DFT results

| Crystal | Space group | Functional | Result |
|---|---|---|---|
| tetragonal TiAu₂ | I4/mmm, #139 | r2SCAN+rVV10 | unit-cell volume (6 atoms) 99.90 Å³ |
| orthorhombic gallium antimonate | Cmmm, #65 | r2SCAN+rVV10 | unit-cell volume (12 atoms) 128.9 Å³; volume per atom 10.74 Å³ |
| orthorhombic Ba₂In₂Se₅ | Pbca, #61 | revTPSS | unit-cell volume 2229 Å³; number of atoms in the cell 72 |
| orthorhombic HfWTi₂O₈ | Cmmm, #65 | r2SCAN+D3(BJ)-ATM | unit-cell volume (24 atoms) 266.8 Å³ |
| tetragonal NaLiMgSnSe₄ | I4̄, #82 | r2SCAN+rVV10 | unit-cell volume 430.4 Å³; number of atoms in the cell 16 |
| cubic Mg₂Y₆N | Fm3̄m, #225 | DFT-PBEsol | unit-cell volume (36 atoms) 928.9 Å³ |
| rhombohedral copper | R3̄m, #166 | PET-OMAD-S (machine-learned potential) | unit-cell volume (hexagonal axes, 9 atoms) 102.0 Å³; volume per atom 11.33 Å³ |
| wurtzite InP | P63mc | DFT-r2SCAN | unit-cell volume (4 atoms) 103.0 Å³ |
| Na3ScCl6 | R-3 | r2SCAN+rVV10 | unit-cell volume (hexagonal axes, 30 atoms) 727.5 Å³ |
| orthorhombic Zn₂PbO₄ | Cmmm, #65 | optB88-vdW | unit-cell volume (Z = 2) 185.5 Å³ |
| cubic FeCo₇ | Fm3̄m, #225 | MS-B86bl | unit-cell volume 351.5 Å³; number of formula units Z 4; volume per atom 10.98 Å³ |
| tetragonal YAg₂Zn₂ | I4/mmm, #139 | HSEsol | unit-cell volume (Z = 2) 189.7 Å³ |
| monoclinic InB₇P₅As₃ | Cm, #8 | DFT-PBE | unit-cell volume 451.2 Å³; number of formula units Z 2 |
| Rb3Ta2NbO9 | P-3m1 | SevenNet-l3i5 (machine-learned potential) | unit-cell volume (Z = 1) 203.8 Å³ |
| TlMnF6 | R-3 | DFT-PBEsol | unit-cell volume (hexagonal axes, Z = 3) 360.4 Å³ |
| trigonal MgCdZn₂O₄ | P3m1, #156 | MACE-MPA-0 (machine-learned potential) | unit-cell volume 107.3 Å³; number of formula units Z 1 |
| Al3GaN2AsP | Cm | N12 | unit-cell volume (16 atoms) 238.0 Å³; volume per atom 14.88 Å³ |
| hexagonal La₃Pt₅Si | P6̄2m, #189 | DFT-r2SCAN | unit-cell volume 202.3 Å³; number of atoms in the cell 9 |
| Mo2SnSe6 | Cm | r2SCAN+D3(BJ) | unit-cell volume (Z = 2) 402.9 Å³; volume per atom 22.38 Å³ |
| tetragonal antimony | P4/mmm, #123 | RPBE | unit-cell volume (1 atom) 31.36 Å³; volume per atom 31.36 Å³ |
| monoclinic Sr₄PtPd | C2/m, #12 | optB88-vdW | unit-cell volume (Z = 2) 465.0 Å³ |
| tetragonal W₃Mo₂Ru | P4/mmm, #123 | MS0 | unit-cell volume (Z = 1) 91.98 Å³; volume per atom 15.33 Å³ |
| orthorhombic HfZr₂Rh₃ | Immm, #71 | PET-OMAD-S (machine-learned potential) | unit-cell volume (Z = 2) 210.2 Å³ |
| orthorhombic KAu₄Sn₆ | Fddd, #70 | DFT-r2SCAN | unit-cell volume 2172 Å³; number of atoms in the cell 88 |